DFT results

Task: estimate the r2SCAN+rVV10 result for C11H4F3NS [P-1].
Answer: unit cell volume 442.8 Å³ and number of atoms in the cell 40

Task: estimate the r2SCAN+rVV10 result for defect chalcopyrite Ga2HgSe4.
Answer: volume of the conventional unit cell (14 atoms) 357.1 Å³

Task: estimate the r2SCAN meta-GGA result for Al2NiRe2 [I4/mmm].
Answer: volume of the unit cell 132.5 Å³ and number of atoms in the cell 10

Q: What does DFT-LDA give for AgIn [Fd-3m]?
A: The cell volume is 310.0 Å³ and the number of atoms in the cell is 16.

Task: estimate the r2SCAN+D4 result for Cl5FN3Nb4Ti2 [Cm].
Answer: volume of the conventional unit cell 487.2 Å³ and number of atoms in the cell 30

Task: estimate the GFN1-xTB (tight binding) result for AlGa3O6 [Cm].
Answer: unit cell volume 222.2 Å³ and number of formula units Z 2

Task: estimate the DFT (PBE) result for Sc2GaAlO6 [R3].
Answer: volume of the conventional unit cell (hexagonal axes) 320.1 Å³ and number of atoms in the cell 30

Q: What does r2SCAN meta-GGA give for Mo4TaTi2W2 [C2/m]?
A: The unit cell volume is 287.3 Å³ and the number of atoms in the cell is 18.